Formula & Symmetry & Theory & Rb$_{5}$CuO$_{2}$Te–Rb$_{5}$AuO$_{2}$Te mixing energy (P4/mmm endmembers as reference) [meV per atom] \\
\hline
Rb$_{10}$CuAuO$_{4}$Te$_{2}$ & I4/mmm, tetragonal & SCAN & 0.571 \\